Computed values

Ca2Ni4AgSb3 in P-4m2 by PET-OMat-S (machine-learned potential) => volume 19 Å³ per atom
Ba2Ag2In in P4/mbm by DFT (r2SCAN) => interband ε2 (0.5 eV) 62, interband ε2 (0.75 eV) 29, interband ε2 (1 eV) 24, interband ε2 (1.25 eV) 16, interband ε2 (1.5 eV) 14, interband ε2 (2 eV) 9.7
BaBiInBr6 in P-31c by r2SCAN+rVV10 => nearest neighbours (Bi–Br) 2.87 Å, nearest neighbours (Ba–Br) 3.22 Å, nearest neighbours (In–Br) 3.23 Å
4H-gallium(II) selenide, arsenic atom occupying a selenium lattice site by r2SCAN+rVV10, against HSE06's band edges => defect's acceptor level, above the valence-band top 0.09 eV, defect's deepest level, from the nearer band edge 0.09 eV
LaAg2O4 in C2/c by DFT (r2SCAN) => electron density of states mass 3.8 m_e, effective density of conduction states at 300 K 1.9e+20 per cm³, distance to the next conduction band of its spin 0.12 eV, hole mass 13 m_e, hole density of states mass 14 m_e, effective density of valence states at 300 K 1.4e+21 per cm³
NaGdOSe in I-4m2 by DFT (r2SCAN) => calculated band gap 2.1 eV
amorphous C77Si17N6 at 2.705 g/cm³ by r2SCAN+rVV10 (remark: a learned potential made the glass; the alloy has partly unmixed; this method failed its lab check; its conductivities tend to be low) => Allen-Feldman thermal conductivity at 300 K 1.45 W/(m K), thermal diffusivity at 300 K 0.728 mm²/s
Mg4Pt3Au in P4/mmm by DFT (r2SCAN) => reflectance (450 nm) 67 %, reflectance (550 nm) 69 %, reflectance (633 nm) 70 %, reflectance (650 nm) 70 %
trigonal selenium, (10-10) slab, top layer Se, then Se and Se by r2SCAN+rVV10 => surface energy 0.2 J/m²; vs measured: Se (P3121): mean surface energy = 0.291 J/m² (sessile drop)
Sc4AsP2Te in Cmmm by hybrid DFT (HSE06) (remark: without LO-TO splitting) => highest zone-center phonon 306 cm⁻¹
CaNi2Zn5 in Immm by DFT (r2SCAN) => elastic constant (C44) 17.8 GPa, elastic constant (C55) 30.9 GPa, elastic constant (C66) 40.0 GPa
Sr6SbS4 in Cmcm by r2SCAN+rVV10 => states at the Fermi level per eV per atom of its element (Sr 4d) 0.040, states at the Fermi level per eV per atom of its element (Sb 5s) 0.001, states at the Fermi level per eV per atom of its element (Sb 5p) 0.025, states at the Fermi level per eV per atom of its element (S 3p) 0.002
Al2InGaAsSb3 in Amm2, on the lattice of Al2InGaPSb3 by DFT (PBEsol) => lowest optical phonon at the zone centre (negative if imaginary) 23.34 cm⁻¹
BaSrAl4O8 in Imm2 by DFT (r2SCAN) (remark: signs depend on the cell's orientation) => ions' part of the Pockels coefficient (r42) -0.46 pm/V, ions' part of the Pockels coefficient (r51) -0.50 pm/V, ions' part of the Pockels coefficient (r13) -0.43 pm/V, ions' part of the Pockels coefficient (r23) 0.05 pm/V, ions' part of the Pockels coefficient (r33) -0.50 pm/V
KNiGa4As2 in R-3m, spin-orbit: if heavy by DFT (r2SCAN) => phonon-limited resistivity at 300 K along the best direction in r2SCAN, with any correction for spin-orbit coupling 15.84 μΩ cm, ratio of the highest to the lowest resistivity by direction in r2SCAN, with any correction for spin-orbit coupling 130.23, phonon-limited resistivity at 77 K by Ziman's formula in r2SCAN, with any correction for spin-orbit coupling 3.67 μΩ cm, rise of the phonon-limited resistivity with temperature at 300 K in r2SCAN, with any correction for spin-orbit coupling 0.363 % per K, Drude lifetime of the electrons at 300 K in r2SCAN, with any correction for spin-orbit coupling 19.4 fs, plasma energy in r2SCAN, with any correction for spin-orbit coupling 3.26 eV
LaEr2Al in P4/mmm by MACE-MPA-0 (machine-learned potential) => shear modulus (Hill average) 30.48 GPa, Young's modulus (Hill average) 76.01 GPa, elastic constant C11 89.40 GPa, elastic constant C12 28.69 GPa, elastic constant C13 38.89 GPa, elastic constant C33 62.01 GPa
SrW2O6 in Pnma by hybrid DFT (HSE06) => density 7.72 g/cm³, energy above competing phases 99 meV/atom
amorphous Y45Si37Mg18 oxide by a learned potential => density 3.926 g/cm³, number density 76.390 atoms/nm³, mean coordination of the cations 5.398
TiVO3 in R-3 by r2SCAN+U => elastic constant (C15) 17.1 GPa
wollastonite-type calcium metagermanate, valence-band holes by HSE06 + spin-orbit coupling (remark: The holes are so heavy that they may hop rather than move in bands, which the calculation assumes) => Seebeck coefficient at 300 K (doping 1e+18 per cm³) 729 μV/K, Seebeck coefficient at 300 K (doping 1e+19 per cm³) 531 μV/K, Seebeck coefficient at 300 K (doping 1e+20 per cm³) 332 μV/K, Seebeck coefficient at 300 K (doping 1e+21 per cm³) 132 μV/K
Rb2Ca2SbBi in P4mm, -1.5% uniaxial strain along [100] by DFT (r2SCAN) => static dielectric constant 11
CaVCl4 in C2/m by r2SCAN+U+rVV10 => volume 25 Å³ per atom
MgCd2O3 in Imm2 by hybrid DFT (HSE06) => calculated least direct gap 1.93 eV
Ca2Pd4SbAs3 in P-4m2 by DFT (r2SCAN) => electrons per atom (filled shells, As 4s) 1.7, band centre from the Fermi level (filled shells, As 4s) -11.38 eV, electrons per atom (filled shells, As 4p) 3.9, band centre from the Fermi level (filled shells, As 4p) -3.69 eV
TiFe8Ru2Si9 in R-3m by DFT (PBEsol) => formation energy -0.7 eV per atom
Rb2ZnPu3O12 in P-1 by r2SCAN+U => energy above hull 91 meV/atom, density 6.26 g/cm³
LaTiB4 in P6/mmm by DFT (r2SCAN) => interband ε2 (0.5 eV) 22, interband ε2 (0.75 eV) 21, interband ε2 (1 eV) 26, interband ε2 (1.25 eV) 25, interband ε2 (1.5 eV) 22, interband ε2 (2 eV) 19
Y6GeC2S3 in C2/m by DFT (r2SCAN) => elastic constant (C44) 87.4 GPa, elastic constant (C55) 65.7 GPa, elastic constant (C66) 58.0 GPa, elastic constant (C15) 10.4 GPa, elastic constant (C25) -3.4 GPa, elastic constant (C35) -2.4 GPa
ruthenium aluminide (110)/single-layer α-In2Se3 (octahedral indium down) by r2SCAN+rVV10 (remark: the sheet didn't stay whole) => unrelaxed work of separation 2.94 J/m², spacing 2.05 Å, work function of the contact 4.83 eV, change of vacuum level on adding the sheet -0.683 eV
Sr2ScAlSe5 in Cmc21, (010) surface, ending in half a plane of Se over Se, from the bulk band edges by hybrid DFT (HSE06) => surface ionization energy 6.6 eV
Y3IrO6 in R-3, valence-band holes by r2SCAN + spin-orbit coupling (remark: The holes are so heavy that they may hop rather than move in bands, which the calculation assumes) => Seebeck coefficient at 300 K (doping 1e+18 per cm³) 764 μV/K, Seebeck coefficient at 300 K (doping 1e+19 per cm³) 565 μV/K, Seebeck coefficient at 300 K (doping 1e+20 per cm³) 366 μV/K, Seebeck coefficient at 300 K (doping 1e+21 per cm³) 156 μV/K
MoPt in Pmma, -0.5% uniaxial strain along [001] by PET-MAD-S 1.6 (machine-learned potential) (remark: without LO-TO splitting) => highest zone-center phonon 219 cm⁻¹